r²SCAN+rVV10 gives MnSbS2Cl (space group Pnma) a unit-cell volume of 435.4 Å³ and a number of formula units Z of 4.

MACE-MPA-0 (machine-learned potential) predicts that rutile nickel fluoride has a unit-cell volume of 68.01 Å³ and a number of atoms in the cell of 6.

r²SCAN+rVV10 predicts that rhombohedral LiPb4MnTa5S11 (space group R3m, no. 160) has a unit-cell volume (hexagonal axes, 66 atoms) of 1329 Å³ and a volume per atom of 20.14 Å³.

hybrid DFT (HSE06) predicts that NiCN2 (space group R-3m) has a unit-cell volume (hexagonal axes, Z = 3) of 120.7 Å³.

DFT (r2SCAN) gives rhombohedral In2Al5As6Sb (space group R3m, no. 160) a unit-cell volume (hexagonal axes) of 1059 Å³ and a number of atoms in the cell of 42.

MACE-MPA-0 (machine-learned potential) predicts that orthorhombic Cs3ClBr2 (space group Immm, no. 71) has a unit-cell volume of 569.7 Å³ and a number of formula units Z of 2.

DFT (r2SCAN) gives hexagonal Nb12InSi4C6Bi (space group P-6, no. 174) a unit-cell volume (24 atoms) of 353.3 Å³.

DFT (r2SCAN) predicts that rhombohedral LaYAsSb (space group R3m, no. 160) has a unit-cell volume (hexagonal axes, 12 atoms) of 357.2 Å³.

r²SCAN+rVV10 predicts that monoclinic USbSe4 (space group C2/m, no. 12) has a unit-cell volume (Z = 2) of 352.4 Å³.

PBE+U predicts that FeRuBr6 (space group C2/m) has a unit-cell volume of 571.7 Å³ and a number of atoms in the cell of 16.

PBE+U predicts that trigonal Rb3NaCo2F8 (space group P-3m1, no. 164) has a unit-cell volume of 262.2 Å³ and a number of atoms in the cell of 14.

AM05 gives monoclinic KAgMgS2 (space group P2/c, no. 13) a unit-cell volume of 255.0 Å³, a number of formula units Z of 2 and a volume per atom of 25.50 Å³.

SCAN gives Ag2In2GeO6 (space group C2/m) a unit-cell volume (22 atoms) of 320.3 Å³.

r²SCAN+rVV10 gives rhombohedral TiTa3Te3I5 (space group R3m, no. 160) a unit-cell volume (hexagonal axes, Z = 3) of 1047 Å³.

r²SCAN+rVV10 predicts that WAsO4 (space group P-1) has a unit-cell volume (48 atoms) of 700.3 Å³ and a volume per atom of 14.59 Å³.

DFT (PBEsol) gives IrGe (space group Pnma) a unit-cell volume (Z = 4) of 123.4 Å³ and a volume per atom of 15.42 Å³.